Computed values

Q: What does SevenNet-l3i5 (machine-learned potential) give for CaK2F4 [I4/mmm]?
A: The ΔE_f is -3.3 eV atom⁻¹.

Q: What does r²SCAN give for PmMg14SnBi9 [P-1]?
A: The ΔE_f is -0.3 eV atom⁻¹.

Q: What does GGA-PBE give for AlCo3U2 [P6_3/mmc]?
A: The ΔE_f is -0.3 eV atom⁻¹.

Q: What does GGA-PBE give for Zn3LaP3 [P6_3/mmc]?
A: The ΔE_f is -0.6 eV atom⁻¹.

Q: What does r2SCAN+rVV10 give for CsI3Cl2 [Amm2]?
A: The ΔE_f is -0.9 eV atom⁻¹.

Q: What does r2SCAN+rVV10 give for TaOI2F [Immm]?
A: The ΔE_f is -1.9 eV atom⁻¹.

Q: What does r²SCAN give for Pd3Zn4 [P-1]?
A: The ΔE_f is -0.5 eV atom⁻¹.

Q: What does r²SCAN give for Pd6B [C2/c]?
A: The ΔE_f is -0.2 eV atom⁻¹.

Task: estimate the r2SCAN+rVV10 result for In4Ag [P4/mcc].
Answer: ΔE_f 0.0 eV atom⁻¹

Q: What does GGA-PBEsol give for Pd3ZnPbS2 [R-3m]?
A: The ΔE_f is -0.4 eV atom⁻¹.

Task: estimate the GGA-PBE result for In2Au4K [I4/mcm].
Answer: ΔE_f -0.3 eV atom⁻¹

Q: What does r²SCAN give for SmAsO4 [I4_1/a]?
A: The ΔE_f is -2.6 eV atom⁻¹.

Task: estimate the PET-MAD-S 1.6 (machine-learned potential) result for TaW3 [Cmmm].
Answer: ΔE_f 0.0 eV atom⁻¹

Q: What does GGA-PBEsol give for HfRh2In [Fm-3m]?
A: The ΔE_f is -0.8 eV atom⁻¹.

Q: What does GGA-PBE give for Ta5SiC4 [P-6m2] (non-spin-polarized)?
A: The ΔE_f is -0.6 eV atom⁻¹.

Task: estimate the r²SCAN result for AlCsH2 [Cmcm].
Answer: ΔE_f -0.3 eV atom⁻¹